First-principles data

Sb4MnSe8 (R-3m) by r2SCAN => cell volume (hexagonal axes, 39 atoms) 1027 Å³, volume per atom 26.34 Å³
Ti2NiAg2 (I4/mmm) by r2SCAN => conventional cell volume 156.4 Å³, number of formula units Z 2
Sn2Ta2O7 (C2/m) by SevenNet-0 (machine-learned potential) => volume of the unit cell (Z = 2) 313.1 Å³
TlSbO4 (Cmmm) by MACE-MPA-0 (machine-learned potential) => cell volume V (12 atoms) 166.1 Å³
Cd2Be2STe3 (P3m1) by HSE06 => cell volume 210.7 Å³, number of formula units Z 1
Dy3GaO6 (Cmc21) by r2SCAN => volume of the unit cell (Z = 4) 528.8 Å³
SrAg2SiO3Se (P1) by HSE06 (remark: doubtful) => cell volume 139.4 Å³, number of formula units Z 1
Ti2Fe2CoIrGa2 (P-4m2) by r2SCAN => unit cell volume (8 atoms) 100.9 Å³, volume per atom 12.61 Å³
MoCoNi2Al2 (I4/mmm) by SevenNet-l3i5 (machine-learned potential) => volume of the unit cell 299.2 Å³, number of formula units Z 4, volume per atom 12.46 Å³
WAlGe (P3_212) by r2SCAN => cell volume V (9 atoms) 134.1 Å³, volume per atom 14.90 Å³
Ti17O24S10 (C2) by r2SCAN => unit cell volume 1517 Å³, number of atoms in the cell 102
K2AlInTe4 (I-42m) by r2SCAN+D3(BJ)-ATM => volume of the unit cell 529.3 Å³, number of formula units Z 2